DFT results

According to r2SCAN, ZrTa₃Pt₂Ge₄ in Cm (ε_[001] = -1%, uniaxial) has a distance from Ge to its farthest first-shell neighbor of 2.919 angstrom and an average transverse strain of 0.360 %.